Computed values

CuInLa2S5 (space group Cmc21, orthorhombic) / r²SCAN / vibrational free energy (50 K): 32 meV/atom / vibrational free energy (100 K): 28 meV/atom / vibrational free energy (200 K): 9 meV/atom / vibrational free energy (298 K): -20 meV/atom / vibrational free energy (600 K): -153 meV/atom / vibrational free energy (1000 K): -388 meV/atom